Simulation summary

formula & symmetry & theory & result \\
\hline
Ag₂H₆P₂IBr & Pm & optB88-vdW & conventional cell volume (12 atoms) 218.3 Å³ \\
ordered Hf₀.₂₅Zr₀.₅Ti₀.₂₅Se₂ & C2/m & r²SCAN+D3(BJ) & volume of the unit cell (24 atoms) 604.7 Å³; volume per atom 25.20 Å³ \\
Ba2BiAlTe3Se2 & Cmc21 & r2SCAN & unit cell volume (36 atoms) 1238 Å³ \\
Au₂Co₂Mo & P3̄m1 & HSE06 & volume of the unit cell 76.69 Å³; number of atoms in the cell 5 \\